Calculated properties

Task: estimate the r2SCAN+SOC result for GeSb4S7 in P2_1/m (remark: The undoped crystal's own electrons and holes change the coefficient by 10 μV/K or more up to 10¹⁸ per cm³ at 900 K, and the second set's often at heavier doping and lower temperature too. Those values hang on the gap, and on giving electrons and holes the same relaxation time. r2SCAN usually makes a gap too narrow. HSE06 gives these bands a gap of 1.58 eV).
Answer: intrinsic Seebeck coefficient at 600 K with DOS scattering -895 μV/K and intrinsic Seebeck coefficient at 900 K with DOS scattering -613 μV/K

Task: estimate the r2SCAN+SOC result for Ag2Zn2TeO6 in C2/m (remark: The undoped crystal's own electrons and holes change the coefficient by 10 μV/K or more up to 10¹⁸ per cm³ at 900 K, and the second set's often at heavier doping and lower temperature too. Those values hang on the gap, and on giving electrons and holes the same relaxation time. r2SCAN usually makes a gap too narrow. HSE06 gives these bands a gap of 2.12 eV).
Answer: intrinsic Seebeck coefficient at 600 K with DOS scattering -929 μV/K and intrinsic Seebeck coefficient at 900 K with DOS scattering -633 μV/K

Q: What does r2SCAN+SOC give for AsS2 in C2?
A: The intrinsic Seebeck coefficient at 900 K with DOS scattering is 270 μV/K.

Q: What does hybrid DFT (HSE06) give for DyPt3B in P4mm?
A: The intrinsic Seebeck coefficient at 300 K with DOS scattering is 5 μV/K, the intrinsic Seebeck coefficient at 600 K with DOS scattering is 4 μV/K and the intrinsic Seebeck coefficient at 900 K with DOS scattering is 3 μV/K.